Computed values

## PbFeO4 (P2/c)
r2SCAN+U results
field gradient Vzz (Pb): 17.2 ×10²¹ V/m²
field gradient's asymmetry (Pb): 0.73
field gradient Vzz (Fe): 2.35 ×10²¹ V/m²
field gradient's asymmetry (Fe): 0.55

## ZrTiC (Pmmn)
r2SCAN results
field gradient Vzz (Zr): 10.4 ×10²¹ V/m²
field gradient's asymmetry (Zr): 0.05
quadrupole coupling size (Zr): 44.4 MHz
highest NQR line (Zr): 13.3 MHz
field gradient Vzz (Ti): -5.38 ×10²¹ V/m²
field gradient's asymmetry (Ti): 0.23

## LaNi2Si3 (I4/mmm)
r2SCAN results
field gradient Vzz (La): 2.85 ×10²¹ V/m²
field gradient's asymmetry (La): 0.00
quadrupole coupling size (La): 14.2 MHz
highest NQR line (La): 3.04 MHz

## In2Te2S (Imm2)
r2SCAN+rVV10 results
field gradient Vzz (In): -9.60 ×10²¹ V/m²
field gradient's asymmetry (In): 0.05
quadrupole coupling size (In): 179 MHz
highest NQR line (In): 29.9 MHz
field gradient Vzz (Te): -20.1 ×10²¹ V/m²
field gradient's asymmetry (Te): 0.34

## ZrTa2N4 (Cmcm)
r2SCAN results
field gradient Vzz (Zr): -15.8 ×10²¹ V/m²
field gradient's asymmetry (Zr): 0.94
quadrupole coupling size (Zr): 67.4 MHz
highest NQR line (Zr): 18.0 MHz
field gradient Vzz (Ta): -1.91 ×10²¹ V/m²
field gradient's asymmetry (Ta): 0.22

## NaUO2(BO3) (Pbcm)
r2SCAN results
field gradient Vzz (B): 3.03 ×10²¹ V/m²
field gradient's asymmetry (B): 0.17
quadrupole coupling size (B): 2.98 MHz
highest NQR line (B): 1.50 MHz

## La4Cu6MnS10 (P-1)
r2SCAN results
field gradient Vzz (Mn): 3.56 ×10²¹ V/m²
field gradient's asymmetry (Mn): 0.43
quadrupole coupling size (Mn): 28.4 MHz
highest NQR line (Mn): 8.24 MHz

## C5H7FO4 (P21/c)
r2SCAN+rVV10 results
field gradient Vzz (F): 29.4 ×10²¹ V/m²
field gradient's asymmetry (F): 0.00

## CsSrUBr6 (P-31c)
r2SCAN+U results
field gradient Vzz (Cs): -0.64 ×10²¹ V/m²
field gradient's asymmetry (Cs): 0.00
quadrupole coupling size (Cs): 0.053 MHz
highest NQR line (Cs): 0.011 MHz
field gradient Vzz (Sr): 0.71 ×10²¹ V/m²
field gradient's asymmetry (Sr): 0.00

## MgHgBr4 (R-3m)
r2SCAN+rVV10 results
field gradient Vzz (Mg): 0.29 ×10²¹ V/m²
field gradient's asymmetry (Mg): 0.00
quadrupole coupling size (Mg): 1.39 MHz
highest NQR line (Mg): 0.417 MHz

## FrKSnO3 (C2/c)
r2SCAN results
field gradient Vzz (Fr): 27.5 ×10²¹ V/m²
field gradient's asymmetry (Fr): 0.50
field gradient Vzz (K): -1.95 ×10²¹ V/m²
field gradient's asymmetry (K): 0.93
quadrupole coupling size (K): 2.85 MHz
highest NQR line (K): 1.62 MHz

## Zn2Ge3O8 (C2/m)
r2SCAN results
field gradient Vzz (Zn): 1.84 ×10²¹ V/m²
field gradient's asymmetry (Zn): 0.55
quadrupole coupling size (Zn): 5.42 MHz
highest NQR line (Zn): 1.55 MHz

## LiTlReCl6 (P-31c)
r2SCAN+rVV10 results
field gradient Vzz (Re): 0.181 ×10²¹ V/m²
field gradient's asymmetry (Re): 0.86
quadrupole coupling size (Re): 8.50 MHz
highest NQR line (Re): 2.30 MHz
field gradient Vzz (Cl): 14.8 ×10²¹ V/m²
field gradient's asymmetry (Cl): 0.23

## Ti4Co3Cu (Pmmm)
r2SCAN results
field gradient Vzz (Cu): 0.31 ×10²¹ V/m²
field gradient's asymmetry (Cu): 0.56
quadrupole coupling size (Cu): 1.62 MHz
highest NQR line (Cu): 0.853 MHz

## KPF6 (R-3)
r2SCAN results
field gradient Vzz (F): 19.2 ×10²¹ V/m²
field gradient's asymmetry (F): 0.08

## ordered Cd0.5Zn0.5Te0.5Se0.5 (P3m1)
r2SCAN+rVV10 results
field gradient Vzz (Cd): -1.97 ×10²¹ V/m²
field gradient's asymmetry (Cd): 0.00
field gradient Vzz (Zn): -0.37 ×10²¹ V/m²
field gradient's asymmetry (Zn): 0.00
quadrupole coupling size (Zn): 1.08 MHz
highest NQR line (Zn): 0.325 MHz